First-principles data

RhInBi (#216)
functional: r2SCAN
volume of the conventional unit cell (Z = 4): 273.5 Å³

Pb₂Fe(CN)₆ (#147)
functional: r²SCAN+rVV10
volume of the conventional unit cell: 231.4 Å³
number of formula units Z: 1

La₄GeAsTe₂ (#10)
functional: r²SCAN+rVV10
volume of the conventional unit cell: 255.9 Å³
number of formula units Z: 1

Ta₃Si₂ (#121)
functional: r2SCAN
volume of the conventional unit cell (Z = 6): 486.9 Å³

Ga₃AlN₂As₂ (#35)
functional: PBEsol
volume of the conventional unit cell: 259.0 Å³
number of formula units Z: 2

MgHgZnO₃ (#156)
functional: revPBE
volume of the conventional unit cell: 85.43 Å³
number of formula units Z: 1

HfGaAlTl (#22)
functional: PBEsol
volume of the conventional unit cell: 298.7 Å³
number of atoms in the cell: 16

SrSiP (#129)
functional: PBEsol
volume of the conventional unit cell (Z = 2): 146.5 Å³
volume per atom: 24.41 Å³

Zn₃Se₂S (#119)
functional: PET-MAD-S 1.6 (machine-learned potential)
volume of the conventional unit cell: 259.8 Å³
number of atoms in the cell: 12

V₂Ni₅Pd₅ (#47)
functional: r2SCAN
volume of the conventional unit cell (12 atoms): 152.8 Å³

cubic Cs3Sb (Fm-3m)
functional: PBE
volume of the conventional unit cell (16 atoms): 817.0 Å³
volume per atom: 51.06 Å³

Ce₇Ni₃ (#186)
functional: r²SCAN+rVV10
remark: it relaxed far from the starting structure
volume of the conventional unit cell (20 atoms): 450.6 Å³

2H-BaMnO₃ (#194)
functional: MACE-MPA-0 (machine-learned potential)
remark: not the ground state
volume of the conventional unit cell (10 atoms): 144.4 Å³

MnBe₃Se₄ (#215)
functional: SevenNet-l3i5 (machine-learned potential)
remark: not the ground state
volume of the conventional unit cell (8 atoms): 157.4 Å³
volume per atom: 19.67 Å³

GaAlNAs (P3m1)
functional: r2SCAN
volume of the conventional unit cell: 66.11 Å³
number of atoms in the cell: 4

KB₃O₅ (#14)
functional: r2SCAN
volume of the conventional unit cell: 1302 Å³
number of atoms in the cell: 108

dreyerite (BiVO₄)
functional: MS0
volume of the conventional unit cell (Z = 4): 347.1 Å³

Li₂CoNiO₄ (#119)
functional: PBEsol
volume of the conventional unit cell (Z = 2): 127.5 Å³

θ-Al2O3 (C2/m)
functional: rigid-ion Morse (force field)
volume of the conventional unit cell (20 atoms): 178.7 Å³
volume per atom: 8.935 Å³

L12 NbCo₃
functional: PBEsol
volume of the conventional unit cell: 46.10 Å³
number of formula units Z: 1
volume per atom: 11.53 Å³

Ge₂C (#119)
functional: MACE-MPA-0 (machine-learned potential)
volume of the conventional unit cell (12 atoms): 180.5 Å³

CaLaRh₄In₂ (#187)
functional: r2SCAN
volume of the conventional unit cell: 163.3 Å³
number of formula units Z: 1

CaZnAsH (#36)
functional: PBEsol
volume of the conventional unit cell (Z = 4): 277.7 Å³

Tl₂PmSmSe₄ (#10)
functional: r²SCAN+rVV10
volume of the conventional unit cell: 238.1 Å³
number of formula units Z: 1

Ta₁₂CoRh₃ (#202)
functional: r2SCAN
volume of the conventional unit cell (64 atoms): 1075 Å³

Ta₂TiC₃ (#164)
functional: PBE
volume of the conventional unit cell: 65.48 Å³
number of atoms in the cell: 6

hcp Ag (P63/mmc)
functional: PBEsol
volume of the conventional unit cell: 33.29 Å³
number of atoms in the cell: 2

VSe₂O₆ (#103)
functional: r²SCAN+U+rVV10
volume of the conventional unit cell (72 atoms): 964.8 Å³
volume per atom: 13.40 Å³

Zn₂Sb₂O₇ (#12)
functional: r2SCAN
volume of the conventional unit cell: 312.4 Å³
number of formula units Z: 2

NbPt₇ (#225)
functional: PBEsol
volume of the conventional unit cell: 487.7 Å³
number of formula units Z: 4

HfWN2 (P-3m1)
functional: PBEsol
volume of the conventional unit cell: 42.80 Å³
number of atoms in the cell: 4

In₃P₂As (#25)
functional: PET-OMAD-S (machine-learned potential)
volume of the conventional unit cell (12 atoms): 315.7 Å³